{"formula": "La2PtGa8", "sg": "P4/mmm", "xc": "r²SCAN", "resistivity times mean free path along worst axis [×10⁻¹⁶ Ω m²]": 37.2}
{"formula": "strontium disulfide", "sg": "I4/mcm", "case": "Cl_S, in the growth environment that most promotes this defect", "xc": "r²SCAN with HSE06 band edges", "remark": "further charges may be stable", "formation energy with Fermi level at valence band top (charge +1) [eV]": 1.06, "formation energy with Fermi level at valence band top (charge 0) [eV]": 1.42, "formation energy with Fermi level at valence band top (charge -1) [eV]": 2.36}
{"formula": "IrNdH6", "sg": "R-3m", "xc": "r²SCAN", "electron mass (in the ab plane) [m_e]": 0.62, "electron mass (along c) [m_e]": 0.85}
{"formula": "CdPuPN", "sg": "R-3m", "xc": "r²SCAN", "theoretical band gap [eV]": 0.00}
{"formula": "amorphous Si0.4286N0.5714", "case": "Ir_Si, site-averaged", "xc": "HSE06", "remark": "this method failed its lab check in oxides; a learned potential made the glass", "transition level above valence band (+1/0) [eV]": 0.83, "transition level below conduction band (+1/0) [eV]": 3.38, "transition level above valence band (0/-1) [eV]": 1.67, "transition level below conduction band (0/-1) [eV]": 2.54, "transition level above valence band (-1/-2) [eV]": 2.91, "transition level below conduction band (-1/-2) [eV]": 1.30}
{"formula": "Fe2RuZn3", "sg": "P4/mmm", "xc": "GGA-PBEsol", "theoretical band gap [eV]": 0.00}
{"formula": "Pb2Al2KCs", "sg": "P4mm", "xc": "AM05", "remark": "doubtful", "density of states within about 0.2 eV of the Fermi level [states/eV per atom]": 0.134}
{"formula": "FeMg2BaH8", "sg": "P-3m1", "case": "conduction electrons", "xc": "r²SCAN + spin-orbit coupling", "Seebeck coefficient at 600 K (doping 1e+18 per cm³) [μV/K]": -650, "Seebeck coefficient at 600 K (doping 1e+19 per cm³) [μV/K]": -452, "Seebeck coefficient at 600 K (doping 1e+20 per cm³) [μV/K]": -258, "Seebeck coefficient at 600 K (doping 1e+21 per cm³) [μV/K]": -94}